First-principles data

a-Ge18Se48Te34 / r2SCAN+rVV10 (remark: a learned potential made the glass; this method failed its lab check; its conductivities tend to be low) / AF thermal conductivity at room temperature: 0.123 W m⁻¹ K⁻¹ / α(300 K): 0.103 mm²/s
a-Si0.58La0.25Al0.17OxNy (N/(N+O) = 0.45) / r2SCAN+rVV10 (remark: a learned potential made the glass; this method failed its lab check; its conductivities tend to be low) / AF thermal conductivity at room temperature: 0.815 W m⁻¹ K⁻¹ / α(300 K): 0.403 mm²/s
amorphous As50Te40Se10 / r2SCAN+rVV10 (remark: a learned potential made the glass; this method failed its lab check; its conductivities tend to be low) / AF thermal conductivity at room temperature: 0.138 W m⁻¹ K⁻¹ / α(300 K): 0.106 mm²/s
a-Zn0.78In0.14Sn0.08O1.15 / r2SCAN+rVV10 (remark: a learned potential made the glass; this method failed its lab check; its conductivities tend to be low) / AF thermal conductivity at room temperature: 0.779 W m⁻¹ K⁻¹ / α(300 K): 0.291 mm²/s
a-Sn0.49Zn0.26Al0.18In0.07O1.615 / r2SCAN+rVV10 (remark: a learned potential made the glass; this method failed its lab check; its conductivities tend to be low) / AF thermal conductivity at room temperature: 0.806 W m⁻¹ K⁻¹ / α(300 K): 0.316 mm²/s
a-Ge49Se51 / r2SCAN+rVV10 (remark: a learned potential made the glass; this method failed its lab check; its conductivities tend to be low) / AF thermal conductivity at room temperature: 0.201 W m⁻¹ K⁻¹ / α(300 K): 0.135 mm²/s